With BEEF-vdW, we obtain for LaPd2Au2Ag [Imm2] a cell volume (12 atoms) of 244.7 Å³. With DFT-PBEsol, we obtain for Zn₄S₃Se [P3m1] a unit cell volume of 160.1 Å³ and a number of atoms in the cell of 8. Calculations on Pb₂SiGe₃ [P3m1] with HSE03 yield a cell volume V (6 atoms) of 169.2 Å³ and a volume per atom of 28.21 Å³. With PET-OMat-S (machine-learned potential), we obtain for La₄NiPdN₄ [Cmmm] a cell volume of 351.5 Å³, a number of atoms in the cell of 20 and a volume per atom of 17.57 Å³. Calculations on Ca₃CoB [P4/nmm] with DFT (r2SCAN) yield a cell volume of 264.9 Å³ and a number of formula units Z of 2. Calculations on Mg₃Pd₂Au [Cmmm] with DFT (r2SCAN) yield a conventional cell volume (Z = 2) of 195.6 Å³. With DFT-PBEsol, we obtain for TiSe [P6₃/mmc] a unit-cell volume (4 atoms) of 66.02 Å³. Calculations on In₅NP₃As [Imm2] with HISS+SOC yield a volume of the unit cell of 464.9 Å³ and a number of formula units Z of 2. Calculations on MgAl₂Ge₂ [P3̄m1] with DFT-PBE yield a unit cell volume (5 atoms) of 100.6 Å³ and a volume per atom of 20.13 Å³. With optB86b-vdW, we obtain for Sr₂Ag₂PAs [P6̄m2] a cell volume of 142.9 Å³ and a number of formula units Z of 1. With MACE-MPA-0 (machine-learned potential), we obtain for HgAlNO [Pmma] a unit cell volume of 128.7 Å³ and a number of formula units Z of 2. Calculations on LaIrSbO [P4/nmm] with DFT (r2SCAN) yield a volume of the conventional unit cell of 160.8 Å³ and a number of atoms in the cell of 8. With DFT-PBE, we obtain for TaP [I4₁md] a volume of the unit cell (8 atoms) of 127.1 Å³. With DFT (LDA), we obtain for NiO [R-3m] a cell volume (hexagonal axes) of 50.37 Å³ and a number of formula units Z of 3. With DFT-PBEsol, we obtain for Pb₄S₃Se [I4/mmm] a conventional cell volume of 842.7 Å³ and a number of atoms in the cell of 32. With r2SCAN+rVV10, we obtain for C₃₂H₂₄N₂O₈Rh₂ [C2/m] a volume of the conventional unit cell of 1565 Å³, a number of atoms in the cell of 136 and a volume per atom of 11.51 Å³. With DFT (r2SCAN), we obtain for CdSnAs₂ [P4̄m2] a unit cell volume of 113.3 Å³ and a number of formula units Z of 1. With DFT-PBE, we obtain for MoRu [P4/mmm] a unit cell volume of 29.62 Å³, a number of atoms in the cell of 2 and a volume per atom of 14.81 Å³. With SevenNet-l3i5 (machine-learned potential), we obtain for Y4O3S3 [P2/m] a unit cell volume of 185.8 Å³ and a number of formula units Z of 1. With r2SCAN+U, we obtain for Ba₄MnNbO₉ [P2] a unit cell volume of 244.2 Å³ and a number of atoms in the cell of 15. Calculations on LaIrSi3 [I4mm] with DFT (r2SCAN) yield a volume of the conventional unit cell (Z = 2) of 181.5 Å³ and a volume per atom of 18.15 Å³. Calculations on rock-salt CaO [Fm3̄m] with AM05 yield a cell volume (8 atoms) of 109.3 Å³. Calculations on NbNi₂In [Fm3̄m] with DFT-PBEsol yield a unit cell volume (Z = 4) of 227.9 Å³. Calculations on Sb4AlN5 [R3m] with DFT-PBEsol yield a unit cell volume (hexagonal axes, 30 atoms) of 539.1 Å³ and a volume per atom of 17.97 Å³. Calculations on Sr₂TiZrO₆ [P4/mcc] with rigid-ion Morse (force field) yield a unit-cell volume (20 atoms) of 262.9 Å³. With r2SCAN+D3(BJ), we obtain for ZnCdSnO3 [P4mm] a unit cell volume of 186.6 Å³ and a number of formula units Z of 2. Calculations on Co₃InN [Pm3̄m] with DFT (r2SCAN) yield a unit-cell volume of 55.80 Å³, a number of atoms in the cell of 5 and a volume per atom of 11.16 Å³. With DFT-PBEsol, we obtain for Nd₂CoO₄ [Fmmm] (remark: not the ground state) a volume of the conventional unit cell of 337.7 Å³ and a number of formula units Z of 4. Calculations on PtSnGe [F4̄3m] with DFT (r2SCAN) yield a cell volume (Z = 4) of 246.1 Å³. With DFT-PBEsol, we obtain for AgAu₃ [Pm3̄m] a unit-cell volume of 67.35 Å³ and a number of formula units Z of 1. With DFT-PBEsol, we obtain for Li₃PtSi [R3m] a unit cell volume (hexagonal axes, 15 atoms) of 202.8 Å³. With DFT (r2SCAN), we obtain for Ti₂HgC [P6₃/mmc] a cell volume (8 atoms) of 117.8 Å³.